First-principles data

PBEsol predicts that CoGaGe [Pnma, orthorhombic] has a unit-cell volume (Z = 4) of 172.9 Å³. r2SCAN predicts that Ag2Cu2O3 [I4_1/amd, tetragonal] has a conventional cell volume of 369.3 Å³ and a number of atoms in the cell of 28. PBEsol predicts that Sc4O [Cmce] has a unit cell volume of 371.9 Å³ and a number of atoms in the cell of 20. r2SCAN predicts that Pd3CuGa2 [P4/mmm] has a unit cell volume (6 atoms) of 84.08 Å³. r²SCAN+U predicts that hollandite-type Cr4O8Rb has a conventional cell volume (Z = 2) of 285.7 Å³. PBE+D3(BJ) predicts that CdSe6Zn5 [Amm2, orthorhombic] has a cell volume V (Z = 2) of 618.6 Å³ and a volume per atom of 25.77 Å³. rigid-ion Morse (force field) predicts that GeSi2O6 [C2] has a conventional cell volume of 247.4 Å³ and a number of formula units Z of 2. r2SCAN predicts that C8DyLa3 [P4/mmm, tetragonal] has a cell volume (Z = 1) of 196.2 Å³ and a volume per atom of 16.35 Å³. PBEsol gives Cs2I3Rb [I4/mmm, tetragonal] a volume of the unit cell (Z = 2) of 641.7 Å³. r2SCAN predicts that BSi2V3Zr3 [P-62m, hexagonal] has a unit-cell volume of 141.2 Å³ and a number of atoms in the cell of 9. PET-OMat-S (machine-learned potential) gives Al3InP4 [P3m1, trigonal] a volume of the unit cell of 177.3 Å³, a number of atoms in the cell of 8 and a volume per atom of 22.16 Å³. r2SCAN predicts that AcGeNaSe4 [P2_1, monoclinic] has a cell volume V of 434.6 Å³ and a number of atoms in the cell of 14. GFN1-xTB (tight binding) gives CGe3Sn8 [P3m1, trigonal] (remark: doubtful: it relaxed to a cell whose proportions differ from the given one's by over 8%) a cell volume V (12 atoms) of 325.9 Å³. PBE gives BaGe2O6Pb [P4/mmm, tetragonal] a unit cell volume of 124.7 Å³ and a number of atoms in the cell of 10. PBEsol gives Cs2Pd2PtS4 [Fmmm, orthorhombic] a unit cell volume (Z = 4) of 939.9 Å³. r2SCAN gives cubic perovskite rubidium calcium fluoride a unit cell volume of 88.68 Å³ and a number of atoms in the cell of 5.